With DFT (r2SCAN), we obtain for hexagonal W₅N₆ [No. 193] an elastic stiffness constant C11 of 656 GPa, an elastic stiffness constant C12 of 224 GPa, an elastic stiffness constant C13 of 164 GPa, an elastic stiffness constant C33 of 757 GPa and an elastic stiffness constant C44 of 248 GPa. Calculations on monolayer GaS on Sb(01-12) with r2SCAN+rVV10 with HSE06 band edges (remark: this method failed a lab check: a barrier's change between two contacts, against spectra) yield an n-type Schottky barrier height of 0.758 eV and a p-type Schottky barrier height of 2.517 eV. Calculations on the (111) face of Cu3Au-type InNi₃ with DFT (r2SCAN) yield a r2SCAN-calculated energy of nondissociative adsorption of N₂ of -0.35 eV. With an optimally tuned hybrid (PBE-based), we obtain for tetragonal AlMg₂AgSe₄ [No. 121] a short-range HFX fraction α_SR (tuned) of 39.4 % and a ⟨r²⟩ − ⟨r⟩² of the Wannier function used for tuning of 2.52 Å². With DFT (r2SCAN), we obtain for orthorhombic Al₂GaCuIr₂Ti₃ [No. 38] (remark: metallic, and in good metals electrons carry most of the heat) a Pugh ratio (K/G) of 1.92, a longitudinal elastic wave velocity (v_l) of 5.81 km s⁻¹, a transverse acoustic velocity of 3.22 km s⁻¹, an average acoustic velocity of 3.59 km s⁻¹, a θ_Debye of 435 K and a κ_min of 1.1 W/m-K. Calculations on monoclinic AlNbO4 [C2/m] with DFT (r2SCAN) yield a modulus of elasticity in shear of 82 GPa and an E of 216 GPa. With DFT (r2SCAN), we obtain for orthorhombic TaSi₂ [No. 70] (shear strain of +6.75% between the [100] and [001] directions) an average nearest-neighbour interatomic distance of 2.523 Å, a min. Ta–1NN distance of 2.567 Å and a maximum first-shell bond length around tantalum of 3.359 Å. Calculations on ZnSn2Bi [R3m] with r2SCAN+rVV10 yield an orbital-resolved DOS at E_F for Zn 3d (eV⁻¹ per Zn atom) of 0.009, an orbital-resolved DOS at E_F for Sn 5s (eV⁻¹ per Sn atom) of 0.065, an orbital-resolved DOS at E_F for Sn 5p (eV⁻¹ per Sn atom) of 0.38, an orbital-resolved DOS at E_F for Bi 6s (eV⁻¹ per Bi atom) of 0.036 and an orbital-resolved DOS at E_F for Bi 6p (eV⁻¹ per Bi atom) of 0.39.